FeZr (Pm$\bar{3}$m, No. 221) was studied in r²SCAN, where its real part ε$_{1}$ of the complex permittivity for 633 nm light equals 2.7 and its Im(ε) at 633 nm equals 25.
Within r²SCAN+rVV10, NbCrS$_{5}$ (P2$_{1}$/m, No. 11) (remark: without LO-TO splitting) is found to have a highest Γ-point phonon frequency of 526 cm⁻¹.
Within r²SCAN, Ca$_{6}$N$_{3}$IBr$_{2}$ (P$\bar{3}$m1, No. 164) is found to have a crystallographic density D$_{x}$ of 3.72 g/cm³, a formation energy with respect to competing phases of 4 meV per atom and an atomisation energy per atom of 4.12 eV per atom.
Within r²SCAN, Ni$_{5}$Ti (C2/m, No. 12) is found to have an electronic DOS in a window of about ±0.2 eV centered on the Fermi energy of 1.017 states/eV per atom and a ΔE relative to Cmmm of 14.41 meV per atom.
Within r²SCAN, Cs2Ti(IO3)6 (R-3) (at 300 K) is found to have a κ$_{ph}$ of 1.0 W/(m·K), a lattice thermal conductivity κ$_{pure}$ of isotopically pure material of 1.0 W/(m·K), a lattice thermal conductivity κ$_{L}$ for 100 nm grains of 0.90 W/(m·K), a lattice thermal diffusivity of 0.54 mm²/s, a ρc_v of 1.90 MJ/(m³ K) and a heat-capacity-weighted phonon–phonon linewidth in per cent of frequency of 3.7.
PuU$_{2}$Rb$_{3}$Te$_{6}$ (C2/m, No. 12) was studied in r²SCAN+rVV10, where its magnetic moment per atom equals 0.00 μB per atom.
Within r²SCAN, Ba$_{2}$O$_{3}$H$_{2}$ (C2/m, No. 12) is found to have an energy above the convex hull of 19 meV per atom, an atomisation energy per atom of 4.62 eV per atom and a crystallographic density D$_{x}$ of 5.02 g/cm³.
Within HSE, CdZrNAs (R$\bar{3}$m, No. 166) (at the lattice parameters of ThCdNAs) (remark: doubtful) is found to have a calculated E$_{g}$ of 0.24 eV.
The (100) surface of Ca2CdSb2 (Pnma) (10.7 Å film) was studied in AM05, where its surface IP equals 2.81 eV.
lanthanum indate (P6$_{3}$/mmc, No. 194) was studied in r²SCAN, where its electron Fröhlich parameter α$_{e}$ equals 1.92, its polaronic binding energy of a conduction electron equals 106 meV, its polaron effective mass m*$_{p}$ (electron) equals 0.58 m0 and its effective longitudinal optical phonon frequency equals 54 meV.
HfTaSi (I4/mmm) was studied in r²SCAN, where its zz component of the Hf electric-field-gradient tensor in its principal axis system equals -19.3 ×10²¹ V/m², its electric field gradient asymmetry η at the hafnium nucleus equals 0.00, its Hf quadrupolar coupling constant C$_{Q}$ (absolute value) equals 1574 MHz, its highest NQR transition frequency for Hf equals 337 MHz, its zz component of the Ta electric-field-gradient tensor in its principal axis system equals -6.94 ×10²¹ V/m² and its electric field gradient asymmetry η at the tantalum nucleus equals 0.69.
amorphous Sn46Ga35Zn19 oxide was studied in r²SCAN+rVV10 (remark: a learned potential made the glass), where its harmonic c$_{V}$ at 500 K equals 0.499 J/(g K) and its harmonic c$_{V}$ at 600 K equals 0.515 J/(g K).
Al$_{11}$MnLa (C2/m, No. 12) was studied in r²SCAN (remark: metallic, and in good metals electrons carry most of the heat), where its Pugh ratio (K/G) equals 1.77, its speed of longitudinal sound waves equals 6.30 km/s, its sound velocity v$_{T}$ (shear mode) equals 3.58 km/s, its Debye-averaged speed of sound equals 3.98 km/s, its θ$_{D}$ equals 459 K and its κ$_{min}$ equals 1.1 W/(m·K).
Within HSE, K3AgCo2Br8 (P-3m1) is found to have a max. abs. magnetic moment per Co atom (within atomic spheres) of 2.58 Bohr magnetons.
NiAs-type manganese antimonide was studied in r²SCAN, where its ρλ along the worst axis equals 16.6 ×10⁻¹⁶ Ω m² and its current spin polarization equals 62 %.
Within r²SCAN, the (101) surface of Rh2MnSb (I4/mmm) (ending in half a plane of Sb over Rh) is found to have a workfunction of 4.59 eV.